DFT results

When PbHg₂MgTe₄ (space group I4̄) is calculated with HSE, the lowest optical phonon at the zone centre (negative if imaginary) is 23.55 cm⁻¹.

We ran r²SCAN on Sr2Ga3 (space group Cmcm) and found that its bulk modulus is 39 GPa.

We ran r²SCAN+rVV10 on LiZnTiWO6 (space group R3) and found that its shear modulus is 96 GPa and its Young's modulus is 246 GPa.

When Pd₂AsO₆ (space group P4₂/mnm) is calculated with HSE, the calculated band gap is 0.00 eV.

We ran r²SCAN+rVV10 on (Al₂O₃)₀.₄₂₁(Y₂O₃)₀.₂₃₁(SiO₂)₀.₃₄₇ glass (remark: a learned potential made the glass; this method failed its lab check; its conductivities tend to be low) and found that its Allen-Feldman thermal conductivity (100 K) is 0.440 W/(m K), its Allen-Feldman thermal conductivity (150 K) is 0.633 W/(m K), its Allen-Feldman thermal conductivity (200 K) is 0.774 W/(m K), its Allen-Feldman thermal conductivity (250 K) is 0.875 W/(m K), its Allen-Feldman thermal conductivity (400 K) is 1.05 W/(m K) and its Allen-Feldman thermal conductivity (500 K) is 1.10 W/(m K).

We ran r²SCAN on Zn3AsTe2 (space group Cc) and found that its shear modulus is 16 GPa and its Young's modulus is 44 GPa.

We ran r²SCAN on FeSn₄ (space group I4/mmm) and found that its shear modulus is 37.7 GPa, its Young's modulus is 94.2 GPa, its Poisson ratio is 0.25, its density is 7.34 g/cm³, its hydrostatic bulk modulus is 62.4 GPa and its universal anisotropy index is 0.52.

When Ni(SO4)2 (space group C2/m) is calculated with r²SCAN+U+rVV10, the hole mass (at 2° from c) is 3.9 m_e, the hole mass (at 2° from the normal to the bc plane) is 16 m_e and the hole mass (along b) is 27 m_e.

When Li on Sr's site in SrMg3TiN4 (space group I41/a) is calculated with r²SCAN with HSE06 band edges (remark: further charges may be stable), the unpaired electrons (charge 0) is 1 and the unpaired electrons (charge -1) is 0.00.

We ran r²SCAN on GdAgSe₂ (space group I4₁md) and found that its volume is 25.2 Å³ per atom.

When Ta4Ir2N (space group Fd-3m) is calculated with r²SCAN, the bulk modulus is 295 GPa.

When NiCr3O6 (space group R3) is calculated with r²SCAN+U, the bulk modulus is 227 GPa.

When Tb₂ZrS₅ (space group Pnma) is calculated with r²SCAN, the electron effective mass is 0.78 electron masses.

We ran r²SCAN on NiRhIr (space group I4mm) and found that its reflectance (450 nm) is 75 %, its reflectance (550 nm) is 75 %, its reflectance (633 nm) is 78 % and its reflectance (650 nm) is 78 %.

When TiMnB (space group P6̄2m) is calculated with r²SCAN, the unscreened plasma energy of free electrons is 3.71 eV, the least unscreened plasma energy over polarisations is 1.72 eV, the lowest plasmon is 20.88 eV, the sunlight absorbed by an opaque piece is 43 %, the daylight through a 10 nm film is 24 % and the width of hyperbolic range is 0.00 eV.

We ran r²SCAN+rVV10 on pyrochlore Bi₂Ir₂O₇ (100) covered by cubic Ta₃Al₂C (100) and found that its work of separation is 5.50 J/m², its shortest distance across is 1.76 Å and its contact potential is -0.265 eV.

When ZnNi9O10 (space group P-1) is calculated with r²SCAN+U, the rms displacement at 298 K (Zn, a) is 0.068 Å, the rms displacement at 298 K (Zn, b) is 0.068 Å, the rms displacement at 298 K (Zn, c) is 0.068 Å, the rms displacement at 298 K (Ni, a) is 0.060 Å, the rms displacement at 298 K (Ni, b) is 0.061 Å and the rms displacement at 298 K (Ni, c) is 0.060 Å.

We ran HSE on a nitrogen substitutional on oxygen (N_O) in thortveitite (scandium disilicate) (lattice site 4i, frac. coords [0.39, 0, 0.72]) (remark: further charges may be stable) and found that its transition level above valence band (0/-1) is 2.94 eV and its transition level below conduction band (0/-1) is 3.45 eV.

When (SiO₂)₀.₇₁(Y₂O₃)₀.₂₅₈(B₂O₃)₀.₀₃₂ glass is calculated with r²SCAN+rVV10 (remark: a learned potential made the glass), the harmonic heat capacity (500 K) is 0.715 J/(g K) and the harmonic heat capacity (600 K) is 0.753 J/(g K).

When Nb₄InB₂P (space group P6̄m2) is calculated with r²SCAN, the interband ε2 (3 eV) is 16 and the interband ε2 (5 eV) is 13.

We ran r²SCAN on Fe6CoRh (space group Cmmm) and found that its wavelength (dip in reflectance) is 420 nm and its reflectance (dip in reflectance) is 52 %.

We ran HSE on In4AsP3 (space group Amm2) and found that its calculated least direct gap is 1.10 eV.

When the chalcopyrite silver aluminum selenide (110) surface (Se termination above AgAl, from the bulk band edges) is calculated with r²SCAN, the surface electron affinity is 4.19 eV.

We ran r²SCAN on Fe2MnPdNi4 (space group P4/mmm) and found that its lowest optical phonon at the zone centre (negative if imaginary) is 122.1 cm⁻¹.

We ran r²SCAN+U on Sr4Bi4Mn2Nb4O23 (space group C2/m) and found that its nearest neighbours (Nb–O) is 1.87 Å, its nearest neighbours (Mn–O) is 1.91 Å, its nearest neighbours (Bi–O) is 2.22 Å and its nearest neighbours (Sr–O) is 2.50 Å.

We ran r²SCAN on Ir2CrAl (space group P4/mmm) and found that its interband ε2 (0.5 eV) is 41, its interband ε2 (0.75 eV) is 43, its interband ε2 (1 eV) is 30, its interband ε2 (1.25 eV) is 30, its interband ε2 (1.5 eV) is 35 and its interband ε2 (2 eV) is 23.

When MnNi₄Cu (space group P2₁/m) is calculated with r²SCAN, the magnetic moment is 1.03 μB per atom.

We ran DFT-LDA on Pt₃Cd (space group Pm3̄m) and found that its calculated band gap is 0.00 eV.

We ran r²SCAN+rVV10 on Sn3As4 (space group P-43m) (at 600 K) and found that its lattice thermal conductivity is 4.4 W/(m K), its isotopically pure lattice thermal conductivity is 4.5 W/(m K), its lattice thermal conductivity in 100 nm grains is 3.0 W/(m K), its lattice thermal diffusivity is 3.0 mm²/s, its isochoric heat capacity is 1.49 MJ/(m³ K) and its heat capacity weighted anharmonic linewidth percent of frequency is 1.2.

When Hf₆RuZn₅ (space group Cmmm) is calculated with r²SCAN, the volume is 17.5 Å³ per atom.

When a self-trapped electron in Ba3Nb2O2(PO4)4 (space group P-1) is calculated with r²SCAN, the trapping energy is 0.99 eV, the level below conduction band is 2.06 eV, the distortion energy is 1.07 eV and the hopping barrier is 0.33 eV.

We ran r²SCAN on monoclinic lanthanum vanadate and found that its vibrational free energy (50 K) is 69 meV/atom, its vibrational free energy (100 K) is 67 meV/atom, its vibrational free energy (200 K) is 56 meV/atom, its vibrational free energy (298 K) is 37 meV/atom, its vibrational free energy (600 K) is -55 meV/atom and its vibrational free energy (1000 K) is -233 meV/atom.